Calculated properties

Task: estimate the r²SCAN+rVV10 result for trigonal ordered W0.25Mo0.75Te0.5Se0.5S (No. 156).
Answer: interband onset 0.97 eV, sunlight absorbed by an opaque piece 60 %, daylight through a 10 nm film 32 %, width of hyperbolic range 0.00 eV and mean interband ε2 from 800 to 2500 nm 1.8

Task: estimate the DFT (PBEsol) result for Cs4BeP2 (R-3m).
Answer: static permittivity 10